Sr-Ca-Ga-Sn compound SrCaGa2Sn2 (P6_3/mmc, No. 194) | r²SCAN | heat of formation: -0.64 eV per atom
CuAgZn3 (Pnma) | r²SCAN | heat of formation: -0.04 eV per atom
cesium yttrium telluride CsYTe2 (P-3m1, No. 164) | PET-OMat-S (machine-learned potential) | heat of formation: -1.39 eV per atom
SrYO4 (Cm) | MACE-MPA-0 (machine-learned potential) | heat of formation: -2.53 eV per atom
lanthanum copper manganese sulfide La4Cu6MnS10 (P-1, No. 2) | vdW-DF-cx | heat of formation: -1.27 eV per atom
As4Se3 (R-3m, No. 166) | r²SCAN+D3(BJ) | heat of formation: -0.06 eV per atom
yttrium silver fluoride Y2AgF8 (C2/m, No. 12) | optB88-vdW | heat of formation: -3.55 eV per atom
In4Cd2Ni21SbN7 (P4/mmm, No. 123) | r²SCAN | heat of formation: -0.10 eV per atom
K4NaCl5 (R-3m) | r²SCAN+rVV10 | heat of formation: -2.25 eV per atom
MnFe6Co (P4/mmm) | r²SCAN | heat of formation: -0.02 eV per atom
MoScO4F (C2/m, No. 12) | PBEsol | heat of formation: -2.78 eV per atom
Rh-Sn compound Rh5Sn3 (Cmmm, No. 65) | optB88-vdW (remark: doubtful: it includes the strain energy of another functional's geometry) | heat of formation: -0.24 eV per atom
lithium lanthanum technetium oxide LiLa2TcO6 (P2_1/c, No. 14) | r²SCAN | heat of formation: -2.85 eV per atom
barium magnesium bismuth hydride BaMgBiH (P4/nmm, No. 129) | r²SCAN | heat of formation: -0.79 eV per atom
mercury nitride Hg5N4 (C2/m, No. 12) | r²SCAN+rVV10 | heat of formation: 0.12 eV per atom
Fe-Co-Pt compound Fe4Co3Pt2 (Imm2, No. 44) | r²SCAN | heat of formation: -0.14 eV per atom